Calculated properties

CsBeAsO4 (Pna2_1) was studied in DFT (r2SCAN), where its unsigned quadrupole coupling constant (QCC) of Be equals 0.104 MHz, its highest Be NQR frequency equals 0.059 MHz, its electric field gradient V_zz at As equals 1.20 ×10²¹ V/m², its arsenic electric field gradient (EFG) asymmetry parameter equals 0.24, its unsigned quadrupole coupling constant (QCC) of As equals 8.99 MHz and its highest As NQR frequency equals 4.54 MHz.
Within DFT (r2SCAN), CdPd(CN)6 (Fm-3m) is found to have an unsigned quadrupole coupling constant (QCC) of N of 3.05 MHz and a highest N NQR frequency of 2.29 MHz.
Within DFT (r2SCAN), LaNiAl5 (P4/mmm) is found to have an unsigned quadrupole coupling constant (QCC) of Ni of 5.93 MHz and a highest Ni NQR frequency of 2.97 MHz.
Within DFT (r2SCAN), BaNi2In2 (C2/m) is found to have an unsigned quadrupole coupling constant (QCC) of Ni of 11.2 MHz, a highest Ni NQR frequency of 5.67 MHz, an electric field gradient V_zz at In of -11.6 ×10²¹ V/m², an indium electric field gradient (EFG) asymmetry parameter of 0.66, an unsigned quadrupole coupling constant (QCC) of In of 217 MHz and a highest In NQR frequency of 34.8 MHz.
C9H24Al2N2 (P2/c) was studied in r2SCAN+rVV10, where its unsigned quadrupole coupling constant (QCC) of Al equals 22.1 MHz and its highest Al NQR frequency equals 6.56 MHz.
Within DFT (r2SCAN), Na2Sr2TeO6 (C2/m) is found to have an unsigned quadrupole coupling constant (QCC) of Sr of 69.3 MHz, a highest Sr NQR frequency of 11.4 MHz, an electric field gradient V_zz at Te of 1.76 ×10²¹ V/m² and a tellurium electric field gradient (EFG) asymmetry parameter of 0.28.
Within r2SCAN+U+rVV10, Na6CoBr6Cl2 (R-3m) is found to have an unsigned quadrupole coupling constant (QCC) of Br of 80.2 MHz, a highest Br NQR frequency of 40.2 MHz, an electric field gradient V_zz at Cl of -0.054 ×10²¹ V/m², a chlorine electric field gradient (EFG) asymmetry parameter of 0.00, an unsigned quadrupole coupling constant (QCC) of Cl of 0.107 MHz and a highest Cl NQR frequency of 0.053 MHz.
Within r2SCAN+rVV10, ordered In0.75Al0.25Sb (I-42m) is found to have an unsigned quadrupole coupling constant (QCC) of Sb of 55.2 MHz and a highest Sb NQR frequency of 16.2 MHz.
Within DFT (r2SCAN), La2ScNiRh2Sn3 (Amm2) is found to have an unsigned quadrupole coupling constant (QCC) of Sc of 7.85 MHz, a highest Sc NQR frequency of 1.66 MHz, an electric field gradient V_zz at Ni of 2.01 ×10²¹ V/m², a nickel electric field gradient (EFG) asymmetry parameter of 0.33, an unsigned quadrupole coupling constant (QCC) of Ni of 7.86 MHz and a highest Ni NQR frequency of 4.00 MHz.
RuZn2Si (P6_3/mmc) was studied in DFT (r2SCAN), where its unsigned quadrupole coupling constant (QCC) of Zn equals 8.99 MHz, its highest Zn NQR frequency equals 2.70 MHz, its electric field gradient V_zz at Si equals 7.42 ×10²¹ V/m² and its silicon electric field gradient (EFG) asymmetry parameter equals 0.00.
Within DFT (r2SCAN), SrCuAgGe2 (I-4m2) is found to have an unsigned quadrupole coupling constant (QCC) of Ge of 23.0 MHz and a highest Ge NQR frequency of 3.82 MHz.
Ba4ZrO6 (R-3c) was studied in DFT (r2SCAN), where its unsigned quadrupole coupling constant (QCC) of O equals 0.659 MHz and its highest O NQR frequency equals 0.180 MHz.
Rb2Ag2ZrSe3S (P1) was studied in r2SCAN+rVV10, where its unsigned quadrupole coupling constant (QCC) of S equals 9.26 MHz and its highest S NQR frequency equals 4.98 MHz.
ErTiGe (P4/nmm) was studied in DFT (r2SCAN), where its unsigned quadrupole coupling constant (QCC) of Ge equals 6.37 MHz and its highest Ge NQR frequency equals 1.06 MHz.
K2LiBaBr5 (Cmc21) was studied in r2SCAN+rVV10, where its unsigned quadrupole coupling constant (QCC) of Ba equals 28.1 MHz and its highest Ba NQR frequency equals 14.2 MHz.
Within DFT (r2SCAN), ThCdAsN (R-3m) is found to have an unsigned quadrupole coupling constant (QCC) of N of 0.781 MHz and a highest N NQR frequency of 0.586 MHz.